1. CsBiN (C2/m): r2SCAN+rVV10 N 2p orbital occupancy per atom 3.1, normalized first moment of the occupied N 2p projected density of states about EF -8.83 eV
2. ScCuF6 (R-3m): r²SCAN lowest optical-branch frequency at the BZ center (negative for an imaginary mode) -210.7 cm⁻¹
3. ZrTe2 (0001)/LiI (110) stack: r2SCAN+rVV10 minimum interfacial distance 3.66 Å, interface dipole 0.11 eV
4. Ba3Mg7Zn4 (C2/m): r²SCAN volume-specific absorption cross-section σ_abs/V of a small sphere in H₂O (400–700 nm) 22 μm²/μm³, volume-specific absorption cross-section σ_abs/V of a small sphere in H₂O (700–1350 nm) 4.1 μm²/μm³
5. La4NiGe2 (P21/m): r²SCAN mean La Bader volume 26.7 Å³, mean Ni Bader volume 22.1 Å³, mean Ge Bader volume 34.1 Å³
6. Rb4Au2O (I4/mmm): r²SCAN G 6.1 GPa, Young's modulus E 15.9 GPa, transverse contraction ratio 0.31, density ρ 4.82 g/cm^3, bulk modulus −V(∂P/∂V) 14.0 GPa, universal elastic anisotropy index 2.1
7. Na2AgSnCl8 (P-1): r2SCAN+rVV10 magnetic moment 0.00 Bohr magnetons per atom
8. α-Bi2O3 (P21/c), Fe_Bi center: r2SCAN, against HSE06's band edges donor ionisation energy (EC − ED) 2.42 eV, acceptor ionisation energy (EA − EV) 2.25 eV, min(ET − EV, EC − ET) for the deepest defect level 1.12 eV
9. C12H23NO6 (P1): r²SCAN non-SOC r2SCAN band gap 5.01 eV
10. K2HgZn2H6 (P-1): r²SCAN energy above hull (E_hull) 47 meV/atom, crystal binding energy relative to isolated atoms 1.90 eV/atom, density ρ 3.33 g/cm^3, formation energy with SOC -0.158 eV/atom
11. monoclinic ZrO2, Ti_Zr-Mg_Zr: HSE06 complex binding energy (EF at midgap, > 0 is attractive) 0.23 eV, complex binding energy (EF at the CBM, > 0 is attractive) -0.42 eV, complex binding energy (neutral pair from neutral constituents, > 0 is attractive) 0.22 eV
12. Tl4La3CeSe8 (R-3m): r2SCAN+rVV10 in-plane (ab) electron effective mass 6.6 mₑ, c-axis electron effective mass 32 mₑ
13. Mg2GaPN4 (Pmn21), (010)-oriented surface, 2 Mg termination above 2 N, from the bulk band edges: HSE06 VBM depth below vacuum 5.06 eV
14. PbBiO(AsO4) (C2/m): r²SCAN hole eff. mass (7° from a) 1.3 mₑ, hole effective mass along the b axis 4.0 mₑ, mh* (7° from c*) 4.8 mₑ
15. ZnAl2O4 spinel (Fd-3m): PBEsol ΔEf -2.70 eV/atom; vs measured: formation enthalpy = -2071 kJ/mol (298 K)
16. Rb6AuBr3Cl2 (C2/m): HSE06 theoretical direct band gap 4.10 eV, theoretical E_gap with SO coupling 4.02 eV, theoretical SOC-corrected minimum direct gap 4.02 eV